First-principles data

1. Ti2V10CrMo3 (Pmmm): HISS cell volume V (16 atoms) 219.3 Å³, volume per atom 13.71 Å³
2. In3Al2GaSb6 (P31m): PBEsol volume of the conventional unit cell 380.0 Å³, number of formula units Z 1
3. SrPd2Ge2 (I4/mmm): PBEsol unit cell volume (10 atoms) 194.7 Å³
4. Cd2Nb2O7 (Fd-3m): r2SCAN unit cell volume (Z = 8) 1121 Å³